First-principles data

r2SCAN predicts that La4PdAu (P4/mcc) has a ΔHf of -0.6 eV atom⁻¹. r²SCAN+D3(BJ) predicts that a sheet of RhSbS3 (P21/m) (1 layer) has a cleavage energy Ecl of 0.3 J m⁻². r2SCAN predicts that Be₃Ir₄Si (I4/mmm) has a mass per unit volume of 15.14 g/cm³, a signed distance to the hull of all other phases (positive above) of -11 meV/atom, an atomization energy per atom of 6.28 eV atom⁻¹ and a DOS at EF of 0.21 per eV per atom. r²SCAN+rVV10 predicts that C₁₅H₁₁ClLiN₃O₄ (P1̄) has an average volume per atom of 10 Å3/atom. As measured, Ti3SiC2 (P63/mmc) has a linear thermal expansion coefficient of 9.3 10⁻⁶/K. r2SCAN predicts that Ti3SiC2 (P63/mmc) has an αV/3 at 100 K of 2.7 ppm/°C, an αV/3 at 200 K of 5.6 ppm/°C, an αV/3 at 300 K of 7.1 ppm/°C, an αV/3 at 400 K of 7.9 ppm/°C, an αV/3 at 500 K of 8.3 ppm/°C and an αV/3 at 700 K of 8.7 ppm/°C. WC predicts that LiNaRb₂Te₂ (P4̄m2) has an average volume per atom of 34 Å3/atom. r²SCAN+U predicts that a substitutionally disordered alloy of Sr₀.₂₅Ca₀.₇₅V₃O₇ (Pnma) has a ΔHf of -2.7 eV atom⁻¹. r2SCAN gives AgCaO₄P (Cmcm) a me* of 0.44 mₑ. r2SCAN predicts that a substitutionally disordered alloy of Ir₀.₄₉₂Co₀.₅₀₈ (Fm3̄m) has an enthalpy of mixing of 64.4 meV/atom, an interaction parameter of mixing Ω_mix of 0.257 eV per shared site, a net spin magnetic moment per atom of 1.12 μB per atom, a mass per unit volume of 16.25 g/cm³ and an excess volume relative to Vegard's law of 2.5 %. HSE06 + spin-orbit coupling predicts that positive charge carriers (holes) in Ag₄Se₄Ti (I4̄2m) has a maximum PF/τ at 300 K of 9.8 ×10¹⁰ W/(m K² s), a maximum PF/τ at 600 K of 27 ×10¹⁰ W/(m K² s) and a maximum PF/τ at 900 K of 43 ×10¹⁰ W/(m K² s). r2SCAN gives Hf₉Ni₁₁ (I4/m) an average volume per atom of 15 Å3/atom. PBEsol + spin-orbit coupling predicts that Ta2Se (P4/nmm) has a superconducting transition temperature for μ* = 0.10 of 4.8 K and a superconducting transition temperature for μ* = 0.16 of 2.5 K. r2SCAN gives a substitutionally disordered alloy of Sr₄Hf₂.₇₁₄Ti₀.₂₈₆O₁₀ (I4/mmm) an average volume per atom of 14 Å3/atom. r2SCAN predicts that pyrite-type RuS₂ (Pa3̄) (temp. 300 K) has an ω at 50% κph accumulation of 110 cm-1 and an ω at 90% κph accumulation of 279 cm-1. r2SCAN predicts that BiEuNO₅ (Cm) has a Eu 5d partial density of states at the Fermi level per eV per Eu atom of 0.063, a Eu 4f partial density of states at the Fermi level per eV per Eu atom of 2.68, a Bi 6s partial density of states at the Fermi level per eV per Bi atom of 0.003, a Bi 6p partial density of states at the Fermi level per eV per Bi atom of 0.058, a N 2p partial density of states at the Fermi level per eV per N atom of 0.50 and an O 2p partial density of states at the Fermi level per eV per O atom of 0.15. PBEsol predicts that Al₄As₃In₂P₃ (P3m1) (under biaxial strain of +2% in the (0001) plane) has an E(ε) − E(0) of 8.565 meV/atom and a mean in-plane stress σ∥ (positive = tensile) of 2.873 GPa.